DFT results

Compound & Symmetry & Functional & Remark & Result \\
\hline
Al$_{2}$BiP & #122 & r2SCAN+rVV10 & - & Bi NQCC (absolute value) 35.4 MHz; highest Bi NQR frequency 5.91 MHz; principal component of the electric field gradient at the phosphorus site 0.76 ×10²¹ V/m²; electric field gradient asymmetry η at the phosphorus nucleus 0.00 \\
Ga$_{3}$Ru$_{4}$Zr$_{2}$ & #12 & r2SCAN meta-GGA & - & plasma energy 2.38 eV; v$_{F}$,rms 2.99 ×10⁵ m/s; electrical resistivity times electron MFP 29.7 ×10⁻¹⁶ Ω m²; minimum plasma frequency 1.62 eV; highest plasma frequency ω$_{p}$ in any direction 2.94 eV; figure of merit ρλ along the optimal transport axis 23.1 ×10⁻¹⁶ Ω m² \\
Ba$_{2}$Se$_{4}$Si & #40 & r2SCAN+rVV10 shifted to the HSE06 gap & - & n(0) 2.26; ε$_{∞}$ 5.12; refractive index at a wavelength of 589 nm 2.37; Δn(λ → ∞) 0.053; refractive-index anisotropy at 589 nm 0.061; Abbe number V$_{d}$ 15 \\
MnSnCl6 & P312 & WC & not the ground state & magnetic moment 0.62 μB per atom \\